r²SCAN predicts that Co3Ni2Ir2 [C2/m] has a DOS at the Fermi level of 0.91 per eV per atom. r²SCAN predicts that orthorhombic Ba-Au-Al compound BaAuAl₂ [Cmcm, No. 63] has an ω_p (E ∥ a) of 4.6 eV, a Drude plasma frequency along b of 3.1 eV and an ω_p (E ∥ c) of 4.3 eV. HSE06 predicts that triclinic C₁₈H₁₀ClN₃O₃ [P1̄, No. 2] has a calculated minimum vertical gap between the valence and conduction bands of 3.68 eV and a calculated E_g (with SOC) of 3.63 eV. r²SCAN gives tetragonal Ca₂Cu₄PSi₃ [P4mm, No. 99] a cell volume per atom of 15.8 Å³ per atom. r²SCAN+rVV10 predicts that Bi (0001) bonded to Al-terminated Nb₂AlC (0001) has an ideal work of separation of 1.09 J m⁻², an adhesion energy W_ad (capped at twice the metal's surface energy) of 0.622 J m⁻², a Young contact angle θ_Y of 0 ° and a metal–substrate distance of 2.46 Å. PBEsol+DMFT predicts that orthorhombic Mn-Fe-Pt-Ni compound MnFePt₂Ni₄ [Pmm2, No. 25] (+0.8% (001) biaxial strain) has a largest paramagnetic-state d-shell local moment at long times of 3.618 Bohr magnetons and a highest instantaneous on-site magnetic moment of the d electrons of 3.769 Bohr magnetons. r²SCAN gives a self-localized hole in trigonal lithium hexafluorohafnate [P3̄1m, No. 162] a self-trapping energy E_ST of 2.02 eV, a height of the level above the top of the valence band of 4.58 eV, a distortion energy E_dist of 2.56 eV and a hopping barrier of 0.14 eV. BEEF-vdW gives hexagonal Ti₄AlGaO₂ (titanium aluminum gallium oxide) [P6̄m2, No. 187] (superlattice with 1/1 periodicity) a cell volume per atom of 13.1 Å³ per atom. r²SCAN predicts that Sn in place of Si at the interface of NiSi2(001) on Si(001) (0.84×10¹⁴ per cm²) (remark: an idealized interface; this method failed its lab check) has a ΔE_seg (bulk Si → interface) of -0.03 eV, an interfacial segregation energy relative to bulk NiSi₂ of -0.83 eV and a Δφ_Bn, doped minus clean interface of -0.02 eV. r²SCAN predicts that rhombohedral LaRh₄Se₈ (lanthanum rhodium selenide) [R3̄m, No. 166] has a reflectance at 450 nm of 42 %, a reflectance at 550 nm of 44 %, a reflectance at 633 nm of 42 % and a reflectance at 650 nm of 42 %. HSE06 + spin-orbit coupling predicts that tetragonal CaLa₂Te₄ (calcium lanthanum telluride) [I4̄2d, No. 122] has a Seebeck tensor component S_aa at 900 K without doping of 283 μV K⁻¹ and a thermopower S (undoped, c direction, 900 K) of -566 μV K⁻¹. r²SCAN gives rhombohedral CuIn₄SSb₄ [R3m, No. 160] a lowest Γ-point phonon frequency excluding acoustic modes (imaginary reported as negative) of -98.86 cm⁻¹. r²SCAN+rVV10 predicts that monoclinic tantalum oxide tribromide [C2/m, No. 12] (temperature: 300 K) has a phononic part of the thermal conductivity of 3.1 W/m·K, a lattice thermal conductivity κ_l in the absence of isotopic disorder of 3.1 W/m·K, a lattice thermal conductivity at a grain size of 100 nm of 2.6 W/m·K, a lattice thermal diffusivity α_L of 2.1 mm²/s, a constant-volume heat capacity of 1.46 MJ/(m³ K) and a mode-heat-capacity-weighted average anharmonic linewidth as a percentage of frequency of 2.4. r²SCAN predicts that hexagonal Zr₂TiGaC₂ (zirconium titanium gallium carbide) [P6₃/mmc, No. 194] has a cell volume per atom of 14.7 Å³ per atom. HSE06 gives orthorhombic CsZnGaF₆ (cesium zinc gallium fluoride) [Imma, No. 74] a calculated band gap of 6.50 eV. r²SCAN+rVV10 gives Fm-3m Al(111) on P2/c ZnWO4(010) a d_min (film–substrate) of 1.87 Å and an interface dipole potential of 0.0447 eV. PET-MAD-S 1.6 (machine-learned potential) gives ScZr2N [Cmmm] a lowest Γ-point phonon frequency excluding acoustic modes (imaginary reported as negative) of 148.8 cm⁻¹. PBEsol predicts that tetragonal GeN₄Sc₂Zn [I4̄, No. 82] (+1.6% (110) biaxial strain) has a strain-induced change in total energy of 4.614 meV per atom and a ⟨σ_∥⟩ (tension positive) of 3.689 GPa. r²SCAN predicts that tetragonal Fe-Co-Ir compound Fe₃Co₄Ir [P4/mmm, No. 123] has a shortest Fe–Co bond length of 2.45 Å and a shortest Co–Ir bond length of 2.53 Å. r²SCAN gives monoclinic Ba₂Al₂Se₅ (barium aluminum selenide) [P2₁/c, No. 14] a total magnetic moment per atom of 0.00 μB per atom. HSE06 predicts that monoclinic LuMnF₅ (lutetium manganese fluoride) [C2/c, No. 15] has a max abs(m) in Mn atomic spheres of 4.17 Bohr magnetons. r²SCAN predicts that the (103̄) surface of monoclinic Sc₇Ti₂TaN₁₀ (scandium titanium tantalum nitride) [P2/m, No. 10] has a WF of 2.29 eV. r²SCAN+U gives Mn7SbO8(AsO4) [Imma] an avg. Bader charge (Mn) of 1.52 e, an avg. Bader charge (Sb) of 3.02 e, an avg. Bader charge (As) of 2.79 e and an avg. Bader charge (O) of -1.37 e. r²SCAN+rVV10 predicts that tetragonal Tl₂CdSnS₄ (thallium cadmium tin sulfide) [I4̄2m, No. 121] has a S-site V_zz of 11.0 ×10²¹ V/m², a (V_xx − V_yy)/V_zz at the S site of 0.51, a magnitude of C_Q(S) of 18.4 MHz and a highest S NQR frequency of 9.60 MHz.